Computed values

SCAN+rVV10 gives monoclinic ordered Mg0.125Cd0.875Se0.5Te0.5 [No. 8] (middle pair) (remark: doubtful: it includes the strain energy of another functional's geometry) an energy of the pair relative to the two isolated defects of 0.110 eV.
r²SCAN+rVV10 gives monoclinic Cu2HgI2Cl2 [No. 3] an electron DOS effective mass of 0.31 m0, a NC (300 K) of 4.2e+18 cm⁻³, an energy of the next conduction band above the lowest one of 2.52 eV, a valence-band hole effective mass of 2.5 m0, an effective hole mass for density of states calculations of 4.3 m0 and an effective density of states in the valence band at 300 K of 2.2e+20 cm⁻³.
r²SCAN+U+rVV10 predicts that trigonal ordered Hf0.5Ti0.5Cl3 [No. 163] has a Weiss constant θ of -12 K.
r²SCAN with HSE06 band edges predicts that a vacant thallium site in rhombohedral KTlO2 [No. 166] (in the growth that favours it most) has a defect formation energy ΔHD,q (q = +3, EF = EV) of 2.56 eV, a defect formation energy ΔHD,q (q = +2, EF = EV) of 2.20 eV, a defect formation energy ΔHD,q (q = +1, EF = EV) of 3.09 eV, a defect formation energy ΔHD,q (q = -2, EF = EV) of 7.77 eV and a defect formation energy ΔHD,q (q = -3, EF = EV) of 9.27 eV.
HSE06 + SOC predicts that SrGa2Te4 [I422] has an undoped electrical conductivity over relaxation time at 600 K of 0.0031 ×10¹⁸ per Ω m s and an undoped electrical conductivity over relaxation time at 900 K of 0.058 ×10¹⁸ per Ω m s.
r²SCAN+rVV10 predicts that orthorhombic PbSe [No. 63] has an occupation n_6s per Pb atom of 1.9, a barycentre of the filled part of the Pb 6s band referenced to the valence band edge Ev of -7.28 eV, an occupation n_6p per Pb atom of 1.6, an occupation n_4p per Se atom of 4.6 and a barycentre of the filled part of the Se 4p band referenced to the valence band edge Ev of -2.02 eV.
r²SCAN gives monoclinic Tl2Mn2CrS6 [No. 12] an occupation n_6s per Tl atom of 1.8, a centroid of the occupied Tl 6s PDOS (EF = 0) of -5.31 eV, an occupation n_6p per Tl atom of 1.0, an occupation n_3d per Mn atom of 5.2, a centroid of the occupied Mn 3d PDOS (EF = 0) of -3.86 eV and an occupation n_3d per Cr atom of 4.7.
PET-OMAD-S (machine-learned potential) gives tetragonal CdAs2 [No. 98] (+1.6% biaxial strain in the (100) plane) a strain energy per atom of 1.919 meV atom⁻¹ and a mean in-plane normal stress in the tension-positive convention of 0.783 GPa.
GGA-PBEsol gives Hf2SnC [R3m] a min. optical phonon freq. at Γ (imag. as negative) of 80.10 cm^-1.
HSE predicts that Ag2CrSe2F [Pmmn] (spins alternating (010) planes) has a theoretical Eg^dir of 0.595 eV and a maximum local spin moment of 3.101 μ_B.
r²SCAN predicts that ZrTa2NbB4 [Pmm2] has a Nb NQCC (absolute value) of 30.0 MHz and a highest ν_NQR(Nb) of 4.99 MHz.
r²SCAN gives orthorhombic Ti3NiC [No. 63] an occupation n_3d per Ti atom of 2.8, a centroid of the occupied Ti 3d PDOS (EF = 0) of -1.87 eV, an occupation n_3d per Ni atom of 8.8, a centroid of the occupied Ni 3d PDOS (EF = 0) of -2.40 eV, an occupation n_2p per C atom of 3.4 and a centroid of the occupied C 2p PDOS (EF = 0) of -3.29 eV.
GGA-PBEsol gives neutral antisite tin on the germanium sublattice (site 3 of 3) in monoclinic ordered Sn0.0625Ge0.1875Si0.75 [No. 8] (48-atom cell, from the pure elements) an E_f of 0.47 eV.
r²SCAN predicts that monoclinic Ga5C4 [No. 5] has a formation energy from the elements of 0.04 eV/atom.
r²SCAN gives orthorhombic CuZnSnO4 [No. 74] (at 300 K) a phononic part of the thermal conductivity for heat flow along the crystallographic a axis of 19 W/mK, a lattice thermal conductivity along [010] of 22 W/mK and a lattice thermal conductivity κl in the c direction of 15 W/mK.
PBEsol+DMFT at 600 K with a fixed double counting predicts that tetragonal Co3Pd5 [No. 123] has a proportion of states on the magnetic ions at the poorer edge of the DMFT band gap, defined as 0 if the gap is absent or set by a broad band of 0.00 % and a DMFT average long-lived local moment per Co atom of 1.60 μ_B.
PET-MAD-S 1.6 (machine-learned potential) predicts that tetragonal WRh2Al [No. 123] has a bulk modulus of 215 GPa.
r²SCAN+rVV10 gives monoclinic Ni3Sb4 [No. 10] (no spin) a formation energy from the elements of -0.21 eV/atom.
r²SCAN+rVV10 gives FrRaBi [Pnma] an energy above hull (E_hull) of 0.0 meV atom⁻¹, a density ρ of 6.89 g/cm3 and a SOC-corrected formation energy of -0.830 eV/atom.
HSE06+D3 gives monoclinic CdClI [No. 11] a theoretical band gap of 3.47 eV.
r²SCAN predicts that tetragonal Ca3ZrPd4 [No. 123] has an average Ca Bader charge of 1.33 e, an average Zr Bader charge of 1.65 e and an average Pd Bader charge of -1.41 e.
r²SCAN+U+rVV10 predicts that CuTeCl5 [P4/n] has a density ρ of 3.46 g/cm3 and an energy above the lowest-energy combination of other phases of 31 meV atom⁻¹.
r²SCAN+rVV10 predicts that rhombohedral Na2Pb(OH)6 [No. 148] has an electric field gradient (EFG) Vzz at oxygen nuclei of -11.6 ×10²¹ V/m², a ηQ(O) of 0.89, an O NQCC (absolute value) of 7.20 MHz, a highest ν_NQR(O) of 1.94 MHz, an electric field gradient (EFG) Vzz at hydrogen nuclei of 4.17 ×10²¹ V/m² and a ηQ(H) of 0.08.
r²SCAN shifted to the HSE06 gap + SOC gives Na2BiInO4 [P2/m] a refractive index extrapolated to infinite wavelength of 2.16, an electronic contribution to the dielectric constant of 4.66, a refractive index at 589 nm of 2.28, an optical anisotropy Δn in the long-wavelength limit of 0.182, a birefringence (λ = 589 nm) of 0.209 and a νd of 11.